Calculated properties

Crystal; Space group; Theory; Magnetic moment per formula unit [μB]
GdGaO2; C2/m; r2SCAN; 0.00
CeCu2Zn3; P6/mmm; r2SCAN; 0.00